r2SCAN+rVV10 gives SrMnGe (strontium manganese germanide) [P4/nmm] (at 300 K) a lattice thermal conductivity within one 100 nm grain (a) of 5.5 W/(m K), a lattice thermal conductivity within one 100 nm grain (b) of 5.5 W/(m K) and a lattice thermal conductivity within one 100 nm grain (c) of 2.9 W/(m K). r2SCAN+U gives Fe3O10P2 [P21/c] (at 300 K) a lattice thermal conductivity within one 100 nm grain (a) of 2.4 W/(m K), a lattice thermal conductivity within one 100 nm grain (b) of 2.6 W/(m K) and a lattice thermal conductivity within one 100 nm grain (c) of 2.5 W/(m K). r2SCAN+rVV10 predicts that C2H6MnO6P2 [P-1] (at 300 K) has a lattice thermal conductivity within one 100 nm grain (a) of 1.7 W/(m K), a lattice thermal conductivity within one 100 nm grain (b) of 2.0 W/(m K) and a lattice thermal conductivity within one 100 nm grain (c) of 1.5 W/(m K). r2SCAN meta-GGA gives beryllium oxide (BeO) [P63/m] (at 600 K) a lattice thermal conductivity within one 100 nm grain (a) of 12 W/(m K), a lattice thermal conductivity within one 100 nm grain (b) of 12 W/(m K) and a lattice thermal conductivity within one 100 nm grain (c) of 35 W/(m K). r2SCAN meta-GGA predicts that GaRuO4 (gallium ruthenium oxide) [P21/c] (at 300 K) has a lattice thermal conductivity within one 100 nm grain (a) of 10 W/(m K), a lattice thermal conductivity within one 100 nm grain (b) of 9.4 W/(m K) and a lattice thermal conductivity within one 100 nm grain (c) of 10 W/(m K). r2SCAN meta-GGA predicts that PdBaTeO6 [P312] (at 600 K) has a lattice thermal conductivity within one 100 nm grain (a) of 4.2 W/(m K), a lattice thermal conductivity within one 100 nm grain (b) of 4.2 W/(m K) and a lattice thermal conductivity within one 100 nm grain (c) of 1.7 W/(m K). r2SCAN+U gives MgMnSnO4 [Imma] (at 600 K) a lattice thermal conductivity within one 100 nm grain (a) of 4.4 W/(m K), a lattice thermal conductivity within one 100 nm grain (b) of 5.7 W/(m K) and a lattice thermal conductivity within one 100 nm grain (c) of 4.4 W/(m K). r2SCAN+rVV10 gives Ba3SiS5 [Pnma] (at 600 K) a lattice thermal conductivity within one 100 nm grain (a) of 0.52 W/(m K), a lattice thermal conductivity within one 100 nm grain (b) of 0.64 W/(m K) and a lattice thermal conductivity within one 100 nm grain (c) of 0.58 W/(m K). r2SCAN meta-GGA predicts that olivine-type SnMg2S4 (at 300 K) has a lattice thermal conductivity within one 100 nm grain (a) of 1.4 W/(m K), a lattice thermal conductivity within one 100 nm grain (b) of 2.1 W/(m K) and a lattice thermal conductivity within one 100 nm grain (c) of 2.3 W/(m K). r2SCAN meta-GGA predicts that Na3IrO4 (sodium iridium oxide) [Cmmm] (at 600 K) has a lattice thermal conductivity within one 100 nm grain (a) of 1.8 W/(m K), a lattice thermal conductivity within one 100 nm grain (b) of 1.9 W/(m K) and a lattice thermal conductivity within one 100 nm grain (c) of 5.7 W/(m K). r2SCAN meta-GGA predicts that natrotantite (Ta4Na2O11) (at 300 K) has a lattice thermal conductivity within one 100 nm grain (a) of 1.3 W/(m K), a lattice thermal conductivity within one 100 nm grain (b) of 1.3 W/(m K) and a lattice thermal conductivity within one 100 nm grain (c) of 2.2 W/(m K). r2SCAN meta-GGA predicts that Cu2ScO4 (copper scandium oxide) [C2/c] (at 300 K) has a lattice thermal conductivity within one 100 nm grain (a) of 9.1 W/(m K), a lattice thermal conductivity within one 100 nm grain (b) of 7.7 W/(m K) and a lattice thermal conductivity within one 100 nm grain (c) of 9.3 W/(m K). r2SCAN+rVV10 gives KEu2I5 (potassium europium iodide) [P21/c] (at 300 K) a lattice thermal conductivity within one 100 nm grain (a) of 0.30 W/(m K), a lattice thermal conductivity within one 100 nm grain (b) of 0.37 W/(m K) and a lattice thermal conductivity within one 100 nm grain (c) of 0.34 W/(m K). r2SCAN meta-GGA gives calcium lanthanum sulfide (CaLa2S4) [I-42d] (at 600 K) a lattice thermal conductivity within one 100 nm grain (a) of 0.88 W/(m K), a lattice thermal conductivity within one 100 nm grain (b) of 0.88 W/(m K) and a lattice thermal conductivity within one 100 nm grain (c) of 0.80 W/(m K). r2SCAN+rVV10 gives tungsten diselenide (WSe2) [P63mc] (at 300 K) a lattice thermal conductivity within one 100 nm grain (a) of 23 W/(m K), a lattice thermal conductivity within one 100 nm grain (b) of 23 W/(m K) and a lattice thermal conductivity within one 100 nm grain (c) of 0.52 W/(m K). r2SCAN meta-GGA predicts that Sr3YRhO6 [R-3c] (at 600 K) has a lattice thermal conductivity within one 100 nm grain (a) of 2.1 W/(m K), a lattice thermal conductivity within one 100 nm grain (b) of 2.1 W/(m K) and a lattice thermal conductivity within one 100 nm grain (c) of 3.8 W/(m K). r2SCAN meta-GGA predicts that Ba7NbB6O18 [R-3] (at 300 K) has a lattice thermal conductivity within one 100 nm grain (a) of 0.89 W/(m K), a lattice thermal conductivity within one 100 nm grain (b) of 0.89 W/(m K) and a lattice thermal conductivity within one 100 nm grain (c) of 1.0 W/(m K). r2SCAN+U predicts that tetragonal spinel zinc manganite (at 300 K) has a lattice thermal conductivity within one 100 nm grain (a) of 12 W/(m K), a lattice thermal conductivity within one 100 nm grain (b) of 12 W/(m K) and a lattice thermal conductivity within one 100 nm grain (c) of 5.5 W/(m K). r2SCAN meta-GGA predicts that InGaF6 (indium gallium fluoride) [R-3] (at 300 K) has a lattice thermal conductivity within one 100 nm grain (a) of 4.3 W/(m K), a lattice thermal conductivity within one 100 nm grain (b) of 4.3 W/(m K) and a lattice thermal conductivity within one 100 nm grain (c) of 5.6 W/(m K). r2SCAN meta-GGA predicts that tellurium trioxide (TeO3) [P6322] (at 300 K) has a lattice thermal conductivity within one 100 nm grain (a) of 13 W/(m K), a lattice thermal conductivity within one 100 nm grain (b) of 13 W/(m K) and a lattice thermal conductivity within one 100 nm grain (c) of 37 W/(m K). r2SCAN meta-GGA predicts that WCuO3F2 [P21/m] (at 300 K) has a lattice thermal conductivity within one 100 nm grain (a) of 4.0 W/(m K), a lattice thermal conductivity within one 100 nm grain (b) of 2.2 W/(m K) and a lattice thermal conductivity within one 100 nm grain (c) of 3.7 W/(m K). r2SCAN meta-GGA gives LiLa2VO6 (lithium lanthanum vanadium oxide) [P-1] (at 600 K) a lattice thermal conductivity within one 100 nm grain (a) of 2.5 W/(m K), a lattice thermal conductivity within one 100 nm grain (b) of 2.4 W/(m K) and a lattice thermal conductivity within one 100 nm grain (c) of 1.3 W/(m K). r2SCAN meta-GGA gives MgP2O6 [C2/c] (at 300 K) a lattice thermal conductivity within one 100 nm grain (a) of 1.8 W/(m K), a lattice thermal conductivity within one 100 nm grain (b) of 1.9 W/(m K) and a lattice thermal conductivity within one 100 nm grain (c) of 1.7 W/(m K). r2SCAN meta-GGA predicts that SnZn2SiN4 [Pmn21] (at 300 K) has a lattice thermal conductivity within one 100 nm grain (a) of 12 W/(m K), a lattice thermal conductivity within one 100 nm grain (b) of 8.6 W/(m K) and a lattice thermal conductivity within one 100 nm grain (c) of 12 W/(m K). r2SCAN meta-GGA predicts that LaSiO3F [P-62c] (at 300 K) has a lattice thermal conductivity within one 100 nm grain (a) of 1.6 W/(m K), a lattice thermal conductivity within one 100 nm grain (b) of 1.6 W/(m K) and a lattice thermal conductivity within one 100 nm grain (c) of 1.7 W/(m K). r2SCAN meta-GGA predicts that RhBaSbO6 [P312] (at 600 K) has a lattice thermal conductivity within one 100 nm grain (a) of 2.6 W/(m K), a lattice thermal conductivity within one 100 nm grain (b) of 2.6 W/(m K) and a lattice thermal conductivity within one 100 nm grain (c) of 1.2 W/(m K). r2SCAN+rVV10 predicts that Ga2Mg2Se2S3 [P-3m1] (at 300 K) has a lattice thermal conductivity within one 100 nm grain (a) of 7.2 W/(m K), a lattice thermal conductivity within one 100 nm grain (b) of 7.2 W/(m K) and a lattice thermal conductivity within one 100 nm grain (c) of 0.63 W/(m K). r2SCAN+rVV10 predicts that ZnSr2AsP [Cmc21] (at 300 K) has a lattice thermal conductivity within one 100 nm grain (a) of 1.9 W/(m K), a lattice thermal conductivity within one 100 nm grain (b) of 0.71 W/(m K) and a lattice thermal conductivity within one 100 nm grain (c) of 1.2 W/(m K). r2SCAN+rVV10 predicts that BeLi2SiTe4 [I-4] (at 300 K) has a lattice thermal conductivity within one 100 nm grain (a) of 3.1 W/(m K), a lattice thermal conductivity within one 100 nm grain (b) of 3.1 W/(m K) and a lattice thermal conductivity within one 100 nm grain (c) of 3.6 W/(m K). r2SCAN meta-GGA predicts that ScGaB2O6 [R-3] (at 300 K) has a lattice thermal conductivity within one 100 nm grain (a) of 10 W/(m K), a lattice thermal conductivity within one 100 nm grain (b) of 10 W/(m K) and a lattice thermal conductivity within one 100 nm grain (c) of 7.3 W/(m K). r2SCAN+rVV10 predicts that Ba2SeS [Pmmn] (at 300 K) has a lattice thermal conductivity within one 100 nm grain (a) of 3.3 W/(m K), a lattice thermal conductivity within one 100 nm grain (b) of 3.4 W/(m K) and a lattice thermal conductivity within one 100 nm grain (c) of 3.0 W/(m K). r2SCAN meta-GGA predicts that Ca2ScAlS5 (calcium scandium aluminum sulfide) [Cmc21] (at 300 K) has a lattice thermal conductivity within one 100 nm grain (a) of 3.4 W/(m K), a lattice thermal conductivity within one 100 nm grain (b) of 0.92 W/(m K) and a lattice thermal conductivity within one 100 nm grain (c) of 1.0 W/(m K).